When tetragonal Cu$_{5}$Ni$_{2}$Pt$_{7}$W$_{2}$ [I$\bar{4}$2m, tetragonal] is calculated with PBEsol, the formation energy from the elements is -0.08 eV/atom.

We ran r2SCAN+rVV10 on triclinic C$_{17}$H$_{14}$CuN$_{5}$S [P$\bar{1}$, triclinic] and found that its calculated E$_{gap}$ is 1.65 eV.

When Ba2In2Ga [C2/m] is calculated with r²SCAN, the average Bader charge of Ba is 1.20 e, the average Bader charge of In is -0.82 e and the average Bader charge of Ga is -0.78 e.

We ran r²SCAN on LaNi6In6 [Immm] and found that its V/N is 16.9 Å^3/atom.

We ran SG4 on orthorhombic AuSiTiZn [Pmmm, orthorhombic] and found that its min. optical phonon freq. at Γ (imag. as negative) is 87.19 cm-1.

When cubic beryllium polonide [F$\bar{4}$3m, cubic] is calculated with HSE06+D3, the calculated E$_{gap}$ is 2.07 eV.

When cubic NdS (100) on tetragonal HgCdTe$_{2}$ (001) [zincblende (100)] is calculated with r2SCAN+rVV10 (remark: this method failed a lab check: work of separation), the W$_{sep}$ is 0.89 J m⁻².

We ran r2SCAN+rVV10 on tetragonal GeTeZr [P4/nmm, tetragonal] and found that its density ρ is 7.07 g/cm^3, its decomposition energy ΔE$_{d}$ (compound minus competing phases) is -59 meV/atom, its cohesive energy is 5.10 eV/atom and its DOS(E$_{F}$) is 0.18 per eV per atom. As measured, it has a density of 7.51 g/cm³ (tetragonal, directly measured, not X-ray).

We ran r2SCAN+U on orthorhombic Mn$_{3}$O$_{8}$Te [Cmc2$_{1}$, orthorhombic] and found that its O 2p electron count per atom (filled states) is 5.0 and its occupied O 2p band centre relative to the VBM is -3.49 eV.

When Li5ReN4 [Pmmn] is calculated with r2SCAN shifted to the HSE06 gap, the refractive index extrapolated to infinite wavelength is 2.20, the electronic contribution to the dielectric constant is 4.82, the optical constant n at 589 nm is 2.28, the Δn (long-wavelength limit) is 0.107, the birefringence Δn at 589 nm is 0.123 and the Abbe coefficient is 18.

We ran r2SCAN+rVV10 on CdGa4Sb4S [R3m] (at 600 K) and found that its cutoff frequency for 50% of the phonon heat transport in 100 nm grains is 55 cm-1 and its cutoff frequency for 90% of the phonon heat transport in 100 nm grains is 105 cm-1.

We ran PBEsol on triclinic As$_{2}$CdMgP$_{2}$Sn$_{2}$ [P1, triclinic] (-1.5% uniaxial strain along [100]) and found that its elastic strain energy is 0.800 meV/atom and its axial stress under uniaxial loading (tensile positive) is -0.637 GPa.

We ran r2SCAN+rVV10 on orthorhombic Fr$_{2}$Se$_{3}$ [Cmc2$_{1}$, orthorhombic] and found that its formation energy from the elements is -0.95 eV/atom.

When tetragonal GaIn$_{2}$Zr [P4/mmm, tetragonal] is calculated with r²SCAN, the ρ$_{ph}$(300 K) in the ab plane is 19.54 micro-ohm cm, the ρ$_{c}$ (phonon-limited, 300 K) is 26.33 micro-ohm cm, the electron-phonon coupling constant λ is 0.581 and the electronic mean free path ℓ at 300 K is 7.590 nm.

We ran r²SCAN on tetragonal ordered Hf$_{1.5}$Ti$_{0.5}$Cu [P4mm, tetragonal] and found that its resistivity–mean free path product along the worst axis is 33.6 ×10⁻¹⁶ Ω m².

When hexagonal AsNbNi [P$\bar{6}$2m, hexagonal] is calculated with PBEsol, the DOS within ~0.2 eV of E$_{F}$ is 0.643 states/eV per atom, the shear modulus (VRH average) is 75.31 GPa, the E$_{Hill}$ is 201.4 GPa, the second-order elastic constant C$_{11}$ is 305.3 GPa, the second-order elastic constant C$_{12}$ is 129.2 GPa and the second-order elastic constant C$_{13}$ is 182.3 GPa.

We ran r²SCAN on orthorhombic ScYZn$_{4}$ [Immm, orthorhombic] and found that its lightness (L*) is 75, its a* value is 6, its b* is 14 and its colour coordinate C* (CIELAB) is 15.

We ran r²SCAN on trigonal B$_{2}$FO$_{4}$Sb [P3$_{2}$, trigonal] and found that its elastic constant C$_{15}$ is -10.1 GPa.

When rhombohedral Au$_{4}$Sr$_{3}$ [R$\bar{3}$, rhombohedral] is calculated with r²SCAN, the resistivity–mean free path product along the worst axis is 28.5 ×10⁻¹⁶ Ω m².

When Fm-3m Au(111) on R-3m Sb2Te2Se(0001) is calculated with r2SCAN+rVV10, the smallest cross-interface atomic separation is 2.89 Å and the interface dipole potential is 0.947 eV.

When tetragonal Co$_{3}$MoNi$_{2}$Pt$_{2}$ [P$\bar{4}$m2, tetragonal] (at 4 GPa) is calculated with HISS, the net magnetic moment μ is 0.76 μB/atom.

When orthorhombic Br$_{7}$Cs$_{3}$Hg$_{2}$ [Cmmm, orthorhombic] is calculated with r2SCAN+rVV10, the mean Cs Bader volume is 40.0 Å³, the mean Hg Bader volume is 20.5 Å³ and the mean Br Bader volume is 37.5 Å³.

We ran r²SCAN on orthorhombic Pd$_{2}$Pt$_{5}$Sb [Pbam, orthorhombic] and found that its V/N is 15.8 Å^3/atom.

When high-temperature monoclinic chromium(III) iodide is calculated with r2SCAN+U+rVV10, the mean Cr Bader volume is 11.6 Å³ and the mean I Bader volume is 42.2 Å³.